Computed values

When the nickel platinum silicide NiPtSi2 (Pmc21) is calculated with vdW-DF-C09, the cell volume V is 108.6 Å³, the number of atoms in the cell is 8 and the volume per atom is 13.58 Å³.
When the strontium mercury phosphide Sr2HgP2 (I4/mmm) is calculated with HSE06, the unit cell volume (Z = 2) is 313.1 Å³.